r²SCAN gives SrPdCuAl (space group R3m) a V_zz at the Sr nucleus of -8.49 ×10²¹ V/m², a η_Q(Sr) of 0.00, a magnitude of C_Q(Sr) of 62.6 MHz, a highest nuclear quadrupole resonance frequency of strontium of 10.4 MHz, a V_zz at the Pd nucleus of 8.94 ×10²¹ V/m² and a η_Q(Pd) of 0.00.
r2SCAN shifted to the HSE06 gap gives K3Sc3TcO8 (space group R-3m) an ordinary index n_o at 589 nm (E ⊥ c) of 1.97 and a refractive index n_c at 589 nm of 1.82.
HSE predicts that Al on Hf's site next to Mg on Hf's site in HfZrO4 (space group Pc) (an ordered alloy) (remark: the host may rearrange around Al_Hf–Mg_Hf(+1); a lower state of Al_Hf–Mg_Hf(+1) may be missing) has a total spin moment for q = +1 of 2 Bohr magnetons.
r²SCAN gives MgTiIn2 (space group P4/mmm) an avg. Bader charge (Mg) of 1.52 e, an avg. Bader charge (Ti) of 0.83 e and an avg. Bader charge (In) of -1.17 e.
r2SCAN with HSE06 band edges predicts that a N_O center in YAB (YAB) (on the 9e position, fractional coordinates 0.41, 0, 0.5) (remark: further charges may be stable) has a zero-phonon line energy E_ZPL for capture of an electron by the defect with charge 0 of 4.51 eV, a relaxation energy E_rel (electron capture, initial charge 0) of 1.57 eV, an avg. phonon energy (e⁻ capture at q = 0) of 95 meV, a lower bound on the electron–phonon coupling strength (Huang–Rhys S) for electron capture at defect charge 0 of 16.5 and a free-to-bound emission peak (radiative electron capture, initial q = 0) of 2.95 eV.
r²SCAN predicts that CoPd2IrGe8 (space group C2) (at 3 GPa) has a unit-cell edge length a of 5.842 angstrom, a length of lattice vector b of 11.30 angstrom, a unit-cell parameter c of 5.779 angstrom, a calculated density of 9.095 g/cm^3, an average nearest-neighbor distance of 2.496 angstrom and a d_min(Ir–first shell) of 2.558 angstrom.
r²SCAN gives Ni8ZnGe2 (space group C2/m) a V_zz at the Zn nucleus of -1.94 ×10²¹ V/m², a η_Q(Zn) of 0.20, a magnitude of C_Q(Zn) of 5.73 MHz, a highest nuclear quadrupole resonance frequency of zinc of 1.71 MHz, a V_zz at the Ge nucleus of 6.26 ×10²¹ V/m² and a η_Q(Ge) of 0.76.
r2SCAN+U gives CaPuO4 (space group R-3m) a max. atomic-sphere spin moment m_s of 2.02 Bohr magnetons.